* Li3Ir (Fm-3m): HSE06 with spin-orbit coupling band gap by HSE06 with spin-orbit coupling 0.12 eV, topological band gap by HSE06 0.12 eV
* full-Heusler Na$_{2}$TlSb: HSE06 with spin-orbit coupling band gap by HSE06 with spin-orbit coupling 0.35 eV, inversion energy by HSE06 (negative if inverted) 0.39 eV, topological band gap by HSE06 0.00 eV
* Bi1 F4 Hg1 Sn2 (P-1, no. 2): HSE06 with spin-orbit coupling band gap by HSE06 with spin-orbit coupling 0.21 eV, topological band gap by HSE06 0.21 eV
* SrAuP (P63/mmc): HSE06 with spin-orbit coupling band gap by HSE06 with spin-orbit coupling 0.00 eV, inversion energy by HSE06 (negative if inverted) -0.26 eV, topological band gap by HSE06 0.00 eV
* K1 Pb1 (R-3m, no. 166): HSE06 with spin-orbit coupling band gap by HSE06 with spin-orbit coupling 0.12 eV, inversion energy by HSE06 (negative if inverted) -2.67 eV, topological band gap by HSE06 0.00 eV
* S6 Sb1 Ta2 Tc1 (C2/m, no. 12): HSE06 with spin-orbit coupling band gap by HSE06 with spin-orbit coupling 0.46 eV, topological band gap by HSE06 0.46 eV